Calculated properties

| Crystal | Space group | Theory | Remark | Net magnetic moment [μB/formula unit] |
|---|---|---|---|---|
| Tl$_3$U | Pm-3m, No. 221 | r²SCAN | - | 0.00 |
| Cu$_{16}$NiO$_{32}$Y$_7$ | P1, No. 1 | r²SCAN+U | the magnetic order is undecided | 0.00 |
| BeN$_4$Si$_2$Sr | P-62c, No. 190 | r²SCAN | - | 0.00 |
| RuSb$_3$Ti$_5$ | P6$_3$/mcm, No. 193 | r²SCAN | - | 0.00 |
| BrGdTe | Pnma, No. 62 | r²SCAN+rVV10 | - | 0.00 |
| B$_4$CeMo | Cmmm, No. 65 | r²SCAN | the magnetic order is undecided | 0.14 |
| Ge$_5$Pr$_2$Rh$_3$ | Ibam, No. 72 | r²SCAN | 4f moments left out; the magnetic order is undecided | 0.00 |
| Ba$_2$CoO$_6$Se | Fm-3m, No. 225 | SCAN | another spin order may be lower | 3.01 |
| GeRhTh | I4$_1$md, No. 109 | r²SCAN | - | 0.00 |
| CoFeMg$_3$Nb | F-43m, No. 216 | r²SCAN | - | 1.03 |
| stannite Cu$_2$HgS$_4$Sn | - | r²SCAN+rVV10 | - | 0.00 |
| InSbO$_4$ (indium antimonate) | Cmmm, No. 65 | HSE | - | 0.00 |
| AuClS | P2$_1$/c, No. 14 | HSE06+D3 | - | 0.00 |
| Al$_3$MnSn$_2$Y$_3$ | P-62m, No. 189 | MS2 | another spin order may be lower | 2.27 |
| Ba$_3$CeS$_7$ | Imm2, No. 44 | r²SCAN+rVV10 | - | 0.00 |
| Fe$_7$O$_{12}$Zn$_2$ | I4$_1$/amd, No. 141 | r²SCAN+U | - | 26.00 |
| Al$_2$Co$_3$Si | P4/mmm, No. 123 | DFT-LDA | - | 0.98 |
| AuFe$_2$Pd$_3$ | P4/mmm, No. 123 | r²SCAN | - | 7.33 |
| ScYZn | Pnma, No. 62 | r²SCAN | - | 0.00 |
| Al$_8$Ni$_4$Zr | I4/mmm, No. 139 | r²SCAN | - | 0.00 |
| Sc2Zr3N4 | P-3m1 | r²SCAN | - | 0.00 |
| InAlSn3N4 | P3m1 | r²SCAN+rVV10 | - | 0.00 |
| B$_2$GaLuO$_6$ | R-3, No. 148 | r²SCANh | - | 0.00 |
| As$_2$InTi | P3m1, No. 156 | GGA-PBE | another spin order may be lower | 0.83 |